DFT-r2SCAN predicts that Ba6Ru3O12Cl2 (No. 164) has a max. atomic-sphere spin moment ms of 1.37 μ_B.